Calculated properties

| Crystal | Symmetry | Method | Remark | Formation energy per atom [eV/atom] |
|---|---|---|---|---|
| La₆Ce₃N₁₀ | R3̄m | r2SCAN meta-GGA | - | -1.54 |
| CaIn₂PbCl₆ | R3 | vdW-DF | - | -1.79 |
| Mg₂ZnCdS₃Se | P4/mmm | rMS-RPBEl | - | -0.82 |
| KRbCrH₅ | Pmmm | r2SCAN meta-GGA | not the ground state | -0.24 |
| Na₄Pd(PO₄)₂ | C2/m | r2SCAN meta-GGA | - | -2.15 |
| Rb₂Au₂SeS | Amm2 | r2SCAN+rVV10 | - | -0.83 |
| BaV₈O₁₆ | P1̄ | r2SCAN+U | - | -2.60 |
| Pb₂Ca₂Sb₂Se | I4/mmm | r2SCAN meta-GGA | - | -0.67 |
| Rh₂Pt | I4/mmm | mBEEF | doubtful: it includes the strain energy of another functional's geometry | -0.03 |
| HfFeIrIn | F-43m | RPA@r2SCAN | - | -0.45 |
| Cs₂Yb₂AsP | P4mm | r2SCAN+rVV10 | - | -1.02 |
| Ni₁₃Ga₉ | C2/m | r2SCAN meta-GGA | - | -0.38 |